Calculated properties

| Formula | Space group | Method | Remark | Result |
|---|---|---|---|---|
| Au6In2Bi | C2/m | r2SCAN+SOC | - | formation energy 0.0 eV/atom |
| monoclinic bismuth ruthenium selenide BiRuSe | P2₁/c, no. 14 | r2SCAN with spin–orbit coupling | The undoped crystal's own electrons and holes change the coefficient by 10 μV/K or more up to 10¹⁹ per cm³ at 600 K and up to 10²⁰ at 900 K, and the second set's often at heavier doping and lower temperature too. Those values, of which some even have their sign reversed, hang on the gap, and on giving electrons and holes the same relaxation time. r2SCAN usually makes a gap too narrow. HSE06 gives these bands a gap of 0.80 eV | intrinsic electrical conductivity divided by the relaxation time at 300 K 0.00060 ×10¹⁸ per Ω m s; intrinsic electrical conductivity divided by the relaxation time at 600 K 0.14 ×10¹⁸ per Ω m s; intrinsic electrical conductivity divided by the relaxation time at 900 K 1.1 ×10¹⁸ per Ω m s |